{"compound": "manganese vanadium oxide MnVO4", "space_group": "#65", "method": "GGA-PBE", "net magnetic moment [μB/formula unit]": 3.69}
{"compound": "KHf4Ta2Sb3S18", "space_group": "#12", "method": "r²SCAN", "net magnetic moment [μB/formula unit]": 0.00}
{"compound": "SmRu2SiN", "space_group": "#63", "method": "GGA-PBE", "remark": "4f moments left out", "net magnetic moment [μB/formula unit]": 0.00}
{"compound": "manganese ruthenium phosphide MnRuP", "space_group": "#189", "method": "GGA-PBE", "net magnetic moment [μB/formula unit]": 0.00}
{"compound": "PuCuPF", "space_group": "#129", "method": "r²SCAN", "net magnetic moment [μB/formula unit]": 5.01}
{"compound": "cesium titanium fluoride CsTiF4", "space_group": "#123", "method": "GGA-PBE", "net magnetic moment [μB/formula unit]": 1.00}
{"compound": "Mn3Co intermetallic", "space_group": "#123", "method": "r²SCAN", "net magnetic moment [μB/formula unit]": 5.0}
{"compound": "sodium vanadium oxide NaV2O5", "space_group": "#63", "method": "PBE+U", "remark": "other calculations of this phase find no net moment", "net magnetic moment [μB/formula unit]": 1.00}
{"compound": "Si5H3Cl", "space_group": "P3", "method": "HSE06+D3", "net magnetic moment [μB/formula unit]": 0.00}
{"compound": "LaPtP", "space_group": "P63/mmc", "method": "r²SCAN", "net magnetic moment [μB/formula unit]": 0.00}
{"compound": "RhNi4Cu4", "space_group": "I4/mmm", "method": "r²SCAN", "net magnetic moment [μB/formula unit]": 2.23}
{"compound": "Ca2AlOsO6", "space_group": "P21/c", "method": "r²SCAN", "net magnetic moment [μB/formula unit]": 0.00}